ordered CdSe<sub>0.5</sub>S<sub>0.25</sub>Te<sub>0.25</sub> (P1, #1), P1 chemical order, 80% hetero-pairs by PET-OMat-S (machine-learned potential) => Voigt–Reuss–Hill shear modulus 14.72 GPa, Young's modulus (Voigt–Reuss–Hill average) 39.67 GPa, highest Γ-point phonon frequency of the simulation cell 241.7 cm-1, E − E(Cm ordering) -5.616 meV per atom, polycrystalline Poisson's ratio ν (Hill average) 0.347, longitudinal wave velocity of the polycrystalline aggregate 3.467 km/s
TiVGeC (P6<sub>3</sub>mc, #186) by DFT (r2SCAN) => C11 293 GPa, C12 99.8 GPa, C13 126 GPa, C33 315 GPa, C44 147 GPa
chalcopyrite AgGaSe2 (I-42d), holes by r2SCAN + SOC (remark: The undoped crystal's own electrons and holes change the coefficient by 10 μV/K or more up to 10¹⁸ per cm³ at 900 K, and the second set's often at heavier doping and lower temperature too. Those values hang on the gap, and on giving electrons and holes the same relaxation time. r2SCAN usually makes a gap too narrow. HSE06 gives these bands a gap of 1.37 eV) => maximum PF/τ at 300 K with a Seebeck coefficient of at least 100 μV/K in magnitude 8.3 ×10¹⁰ W/(m K² s)
C<sub>10</sub>H<sub>20</sub>N<sub>4</sub>O<sub>3</sub> (P-1, #2) by r2SCAN + SOC => VB spin splitting 0.00 meV, valence-band spin-splitting constant 0.00 eV Å, spin-orbit-induced spin splitting in the conduction band 0.00 meV, spin-splitting parameter α of the conduction band 0.00 eV Å
hexagonal Mg (10-10) covered by cubic YMg (110), coincidence cell 4 by r2SCAN+rVV10 => work of separation W<sub>sep</sub> 1.73 J/m2, shortest film–substrate distance 2.98 Å, work function of the film minus that of the substrate 0.0327 eV
SmFe3(BO3)4 (R32) by r2SCAN+U => m* of holes parallel to the (001) plane 3.0 m_e, m*<sub>h</sub>,∥c 4.5 m_e
indium antimonide (I4<sub>1</sub>/amd, #141) by DFT (r2SCAN) => density of states within about 0.2 eV of the Fermi energy 0.501 states/eV per atom, direction-averaged Drude plasma frequency 9.043 eV, ω<sub>p</sub> (basal plane) 9.041 eV, c-axis unscreened plasma energy 9.048 eV, directionally averaged resistivity–mean free path product 8.115 10⁻¹⁶ Ω m², bulk resistivity × MFP, basal plane 8.062 10⁻¹⁶ Ω m²
YAg8In3 (P3m1) by DFT (r2SCAN) => interband contribution to ε<sub>2</sub> at 0.5 eV 132, interband contribution to ε<sub>2</sub> at 0.75 eV 110, interband contribution to ε<sub>2</sub> at 1 eV 89, interband contribution to ε<sub>2</sub> at 1.25 eV 54, interband contribution to ε<sub>2</sub> at 1.5 eV 35, interband contribution to ε<sub>2</sub> at 2 eV 17